Computed values

r2SCAN+rVV10 gives Nb₂Te₃ (space group Cmc2₁) (nonmagnetic calculation) a ΔHf of -0.52 eV atom⁻¹. DFT-r2SCAN gives SrHfN₂ (space group P4/nmm) an electron Fröhlich parameter αe of 1.46, a stabilisation energy of the electron polaron of 74 meV, an electron effective mass including polaronic renormalisation of 0.56 m_e, an αh of 2.03, an E_bind of the hole polaron of 104 meV and a hole polaron effective mass of 1.3 m_e. DFT-r2SCAN predicts that GeSi7O16 (space group P3121) has a coefficient of thermal expansion (CTE) in the a direction at 300 K of 8.9 10⁻⁶/K, a linear thermal expansion coefficient αb at 300 K of 8.9 10⁻⁶/K and a lattice thermal expansion coefficient (1/c)(dc/dT) at 300 K of 3.2 10⁻⁶/K. DFT-r2SCAN gives Mn₂Al₃ (space group P1̄) an intraband plasma frequency of 2.34 eV, a r.m.s. Fermi speed of 2.66 ×10⁵ m/s, a ρ·λ of 26.1 ×10⁻¹⁶ Ω m², a smallest principal plasma frequency of 2.04 eV, a maximum plasma frequency of 2.65 eV and a best-axis ρλ of 21.5 ×10⁻¹⁶ Ω m². rVV10 gives a sheet of Cu2CrSe4 (space group I-42m) (3 layers) a cleavage energy of 0.47 J/m². DFT-r2SCAN gives BaPdMoO6 (space group P312) a distance to the convex hull of 123 meV atom⁻¹, an energy of cohesion of 5.07 eV atom⁻¹ and a mass density of 5.32 g/cm3. HSE06 + SOC gives Hg₀.₂₅Mg₀.₇₅S₀.₇₅Te₀.₂₅/Zn₀.₇₅Mg₀.₂₅Se₀.₉₃₇₅Te₀.₀₆₂₅ on Zn₀.₇₅Cd₀.₂₅Se(001) an Ec(Zn₀.₇₅Mg₀.₂₅Se₀.₉₃₇₅Te₀.₀₆₂₅) - Ec(Hg₀.₂₅Mg₀.₇₅S₀.₇₅Te₀.₂₅) of 0.468 eV, an Ev(Hg₀.₂₅Mg₀.₇₅S₀.₇₅Te₀.₂₅) - Ev(Zn₀.₇₅Mg₀.₂₅Se₀.₉₃₇₅Te₀.₀₆₂₅) of -0.023 eV, a calculated band gap Eg of Hg₀.₂₅Mg₀.₇₅S₀.₇₅Te₀.₂₅ of 1.908 eV and a calculated band gap Eg of Zn₀.₇₅Mg₀.₂₅Se₀.₉₃₇₅Te₀.₀₆₂₅ of 2.353 eV. DFT-r2SCAN predicts that Zr8Pd3In (space group P4/mmm) has an elastic constant C11 of 187 GPa, an elastic constant C12 of 80.0 GPa, an elastic constant C13 of 107 GPa, an elastic constant C33 of 129 GPa, an elastic constant C44 of 66.3 GPa and an elastic constant C66 of 42.0 GPa. r2SCAN+rVV10 gives C8H5NO (space group P21/c) an energy offset between the first and second valence bands of 0.00 eV. DFT-r2SCAN predicts that ordered Rb₁.₅K₀.₅CdH₄ (space group P3̄m1) has a density-of-states mass of conduction electrons of 1.1 m_e, a CB effective density of states at 300 K of 3e+19 cm^-3, an energy separation between the two lowest conduction bands of 0.35 eV, an effective mass of holes of 2.0 m_e, a valence-band density-of-states effective mass of 2.7 m_e and a valence band effective density of states Nv at 300 K of 1.1e+20 cm^-3. DFT-r2SCAN predicts that TiPt9Ga2 (space group P4/mmm) has a Ga quadrupolar coupling magnitude of 1.87 MHz and a highest ν_NQR(Ga) of 0.936 MHz. DFT-HSE06 predicts that Ge₄N₄SO (space group Cm) (remark: doubtful: two programs disagree under PBEsol) has a ΔHf of -0.41 eV atom⁻¹.